Simulation summary

Q: What does DFT-r2SCAN give for orthorhombic Sr-Ir-Ga-Al compound SrIrGa3Al [Pmma]?
A: The convex hull distance ΔE_hull is 106 meV/atom, the crystal binding energy relative to isolated atoms is 4.09 eV per atom, the N(EF) is 0.24 per eV per atom, the bare linear specific-heat coefficient γb is 3.36 mJ/(mol K²), the crystallographic density Dx is 7.33 g/cc and the ΔHf (incl. SOC) is -0.585 eV per atom.

Task: estimate the DFT-r2SCAN result for tetragonal Y-Mg-Rh compound Y3MgRh2 [P4/mmm].
Answer: convex hull distance ΔE_hull 47 meV/atom, crystal binding energy relative to isolated atoms 4.78 eV per atom, N(EF) 0.56 per eV per atom, bare linear specific-heat coefficient γb 7.98 mJ/(mol K²) and crystallographic density Dx 6.08 g/cc

Q: What does DFT-r2SCAN give for tetragonal barium platinum silicide (BaPt3Si) [P4mm]?
A: The convex hull distance ΔE_hull is 21 meV/atom, the crystal binding energy relative to isolated atoms is 5.65 eV per atom, the N(EF) is 0.19 per eV per atom, the bare linear specific-heat coefficient γb is 2.20 mJ/(mol K²), the crystallographic density Dx is 12.63 g/cc and the ΔHf (incl. SOC) is -0.850 eV per atom.

Task: estimate the DFT-r2SCAN result for D022 TiAl3 [I4/mmm].
Answer: convex hull distance ΔE_hull 10 meV/atom, crystal binding energy relative to isolated atoms 4.30 eV per atom, N(EF) 0.39 per eV per atom, bare linear specific-heat coefficient γb 3.72 mJ/(mol K²) and crystallographic density Dx 3.42 g/cc
In the lab, TiAl3 (I4/mmm) shows a density of 3.4 g/cm³.

Q: What does DFT-r2SCAN give for orthorhombic lanthanum silver carbide (La2AgC) [Cmcm]?
A: The convex hull distance ΔE_hull is 45 meV/atom, the crystal binding energy relative to isolated atoms is 4.82 eV per atom, the N(EF) is 0.55 per eV per atom, the bare linear specific-heat coefficient γb is 5.20 mJ/(mol K²) and the crystallographic density Dx is 6.84 g/cc.

Task: estimate the DFT-r2SCAN result for tetragonal Fe-Ru-Al compound Fe4RuAl5 [P4/mmm].
Answer: convex hull distance ΔE_hull 80 meV/atom, crystal binding energy relative to isolated atoms 4.61 eV per atom, N(EF) 0.35 per eV per atom, bare linear specific-heat coefficient γb 8.2 mJ/(mol K²) and crystallographic density Dx 6.00 g/cc

Task: estimate the DFT-r2SCAN result for rhombohedral thallium manganese oxide (Tl3MnO6) [R-3].
Answer: convex hull distance ΔE_hull 67 meV/atom, crystal binding energy relative to isolated atoms 3.74 eV per atom, N(EF) 0.18 per eV per atom, bare linear specific-heat coefficient γb 4.1 mJ/(mol K²), crystallographic density Dx 9.32 g/cc and ΔHf (incl. SOC) -1.058 eV per atom

Q: What does DFT-r2SCAN give for orthorhombic Ru-Ir-Sn compound RuIr2Sn7 [Fmm2]?
A: The convex hull distance ΔE_hull is 0.0 meV/atom, the crystal binding energy relative to isolated atoms is 4.58 eV per atom, the N(EF) is 0.29 per eV per atom, the bare linear specific-heat coefficient γb is 6.9 mJ/(mol K²), the crystallographic density Dx is 10.49 g/cc and the ΔHf (incl. SOC) is -0.231 eV per atom.

Q: What does DFT-r2SCAN give for tetragonal Co-Rh-Al compound Co4RhAl5 [P4/mmm]?
A: The convex hull distance ΔE_hull is 8 meV/atom, the crystal binding energy relative to isolated atoms is 4.89 eV per atom, the N(EF) is 0.24 per eV per atom, the bare linear specific-heat coefficient γb is 5.7 mJ/(mol K²) and the crystallographic density Dx is 6.69 g/cc.

Q: What does DFT-r2SCAN give for orthorhombic zirconium niobium phosphide (ZrNbP) [Pnma]?
A: The convex hull distance ΔE_hull is 0.0 meV/atom, the crystal binding energy relative to isolated atoms is 6.37 eV per atom, the N(EF) is 0.45 per eV per atom, the bare linear specific-heat coefficient γb is 3.15 mJ/(mol K²) and the crystallographic density Dx is 6.97 g/cc.

Q: What does DFT-r2SCAN give for tetragonal yttrium scandium oxide (Y2Sc2O) [P4/mmm]?
A: The convex hull distance ΔE_hull is 82 meV/atom, the crystal binding energy relative to isolated atoms is 5.04 eV per atom, the N(EF) is 1.04 per eV per atom, the bare linear specific-heat coefficient γb is 12.25 mJ/(mol K²) and the crystallographic density Dx is 4.31 g/cc.

Q: What does DFT-r2SCAN give for Cu2PdGa [P4/mmm]?
A: The convex hull distance ΔE_hull is 42 meV/atom, the crystal binding energy relative to isolated atoms is 3.97 eV per atom, the N(EF) is 0.42 per eV per atom, the bare linear specific-heat coefficient γb is 3.92 mJ/(mol K²) and the crystallographic density Dx is 9.68 g/cc.

Task: estimate the DFT-r2SCAN result for orthorhombic scandium nickel silicide (Sc6Ni18Si11) [Immm].
Answer: convex hull distance ΔE_hull 0.0 meV/atom, crystal binding energy relative to isolated atoms 5.32 eV per atom, N(EF) 0.39 per eV per atom, bare linear specific-heat coefficient γb 31.9 mJ/(mol K²) and crystallographic density Dx 6.30 g/cc

Q: What does r2SCAN+rVV10 give for monoclinic Ti4CTe5 [C2/m]?
A: The convex hull distance ΔE_hull is 111 meV/atom, the crystal binding energy relative to isolated atoms is 4.77 eV per atom, the N(EF) is 0.51 per eV per atom, the bare linear specific-heat coefficient γb is 12.1 mJ/(mol K²), the crystallographic density Dx is 6.25 g/cc and the ΔHf (incl. SOC) is -0.777 eV per atom.

Task: estimate the r2SCAN+rVV10 result for monoclinic silver palladium telluride (AgPdTe4) [P2/m].
Answer: convex hull distance ΔE_hull 27 meV/atom, crystal binding energy relative to isolated atoms 3.11 eV per atom, N(EF) 0.47 per eV per atom, bare linear specific-heat coefficient γb 6.60 mJ/(mol K²), crystallographic density Dx 7.84 g/cc and ΔHf (incl. SOC) -0.165 eV per atom

Task: estimate the DFT-r2SCAN result for tetragonal strontium gallium germanide (SrGa3Ge) [I4mm].
Answer: convex hull distance ΔE_hull 44 meV/atom, crystal binding energy relative to isolated atoms 3.25 eV per atom, N(EF) 0.23 per eV per atom, bare linear specific-heat coefficient γb 2.70 mJ/(mol K²) and crystallographic density Dx 5.70 g/cc